When the (001) surface of YZrAs (I4/mmm) (ending in Y over As) is calculated with r2SCAN, the Δz of surface Y (positive away from the slab center) is -0.11 Å.

We ran r2SCAN on the (11-20) surface of wurtzite AlN (P63mc) (ending in AlN over AlN) and found that its Δz of surface Al (positive away from the slab center) is -0.19 Å and its Δz of surface N (positive away from the slab center) is -0.02 Å.

We ran r2SCAN on the (1 3 1) surface of Sc6PS5 (C2/m) (Sc6PS5 termination above Sc6PS5) and found that its Δz of surface S (positive away from the slab center) is 0.11 Å and its Δz of surface P (positive away from the slab center) is 0.20 Å.

We ran r2SCAN on the (1 1 0) surface of BaTiO3 (C222_1) (BaO (out of Ba2Ti2O2) termination above 2 O, BaTi2O (out of Ba2Ti2O2) and 4 O) and found that its Δz of surface O (positive away from the slab center) is -0.07 Å and its Δz of surface Ba (positive away from the slab center) is -0.18 Å.

When the (10-12) surface of CaAuP (P63/mmc) (ending in AuP over 2 Ca) is calculated with r2SCAN, the Δz of surface Au (positive away from the slab center) is -0.16 Å and the Δz of surface P (positive away from the slab center) is -0.14 Å.

When the (1 0 0) surface of Ba2HgS3 (Pnma) (Ba termination above S (out of HgS), Ba, S, Hg (out of HgS) and S) is calculated with r²SCAN+rVV10, the Δz of surface Ba (positive away from the slab center) is -0.28 Å.

When the (11-20) surface of Sr3Co(CN)3 (P63/m) (ending in N (out of SrN) over Sr (out of SrN), N (out of SrN), C, Sr (out of SrN) and SrCN) is calculated with r2SCAN, the Δz of surface N (positive away from the slab center) is 0.02 Å.

We ran r2SCAN on the (111) surface of B2 ScCd (Pm-3m) (ending in half a plane of Cd over Sc) and found that its Δz of surface Cd (positive away from the slab center) is -0.27 Å.

When the (1 1 0) surface of Heusler LuNi2Sn (LuNi2Sn termination above LuNi2Sn) is calculated with r2SCAN, the Δz of surface Ni (positive away from the slab center) is -0.15 Å, the Δz of surface Lu (positive away from the slab center) is 0.24 Å and the Δz of surface Sn (positive away from the slab center) is 0.05 Å.

We ran r2SCAN on the (0 0 1) surface of matlockite-type BaClF (P4/nmm) (Cl termination above Ba) and found that its Δz of surface Cl (positive away from the slab center) is 0.01 Å.

We ran r2SCAN on the (100) surface of Ca2SiS4 (Pnma) (ending in Ca over 2 S) and found that its Δz of surface Ca (positive away from the slab center) is -1.28 Å.

When the (1 1 3) surface of Y2IrIn8 (P4/mmm) (2 In termination above YIn) is calculated with r2SCAN, the Δz of surface In (positive away from the slab center) is 0.18 Å.

When the (40-1) surface of Cu2TiS3 (C2/m) (ending in CuS over S) is calculated with r2SCAN, the Δz of surface Cu (positive away from the slab center) is -0.22 Å and the Δz of surface S (positive away from the slab center) is 0.08 Å.

We ran r²SCAN+U on the (0 0 1) surface of K2MnV2O7 (P-42_1m) (2 K termination above 2 O) and found that its Δz of surface K (positive away from the slab center) is -0.37 Å.

When the (101) surface of MgHf2Zn3 (P4/mmm) (ending in HfZn over MgZn) is calculated with r2SCAN, the Δz of surface Hf (positive away from the slab center) is -0.17 Å and the Δz of surface Zn (positive away from the slab center) is -0.03 Å.

When the (1 0 0) surface of Sr2PdIrO6 (C2/m) (Sr termination above O) is calculated with r2SCAN, the Δz of surface Sr (positive away from the slab center) is -0.51 Å.

We ran r2SCAN on the (10-11) surface of ordered Sc2ZnIn0.5Ga0.5 (R-3m) (a half-occupied layer of In termination above Sc) and found that its Δz of surface In (positive away from the slab center) is -0.09 Å.

We ran r²SCAN+rVV10 on the (1 0 0) surface of Cd2ZnSe3 (Imm2) (Cd2ZnSe3 termination above Cd2ZnSe3) and found that its Δz of surface Zn (positive away from the slab center) is -0.56 Å and its Δz of surface Cd (positive away from the slab center) is -0.48 Å.

We ran r2SCAN on the (1 1 0) surface of LiAlSi2O6 (C2/c) (O termination above AlO) and found that its Δz of surface O (positive away from the slab center) is 0.08 Å.

When the (1 0 0) surface of BiMoO4 (Cmcm) (BiMoO4 termination above BiMoO4) is calculated with r2SCAN, the Δz of surface Bi (positive away from the slab center) is -0.12 Å and the Δz of surface Mo (positive away from the slab center) is -0.10 Å.

When the (0 0 1) surface of BaIn2O4 (P2_1/c) (O termination above BaIn2O2) is calculated with r2SCAN, the Δz of surface O (positive away from the slab center) is 0.10 Å.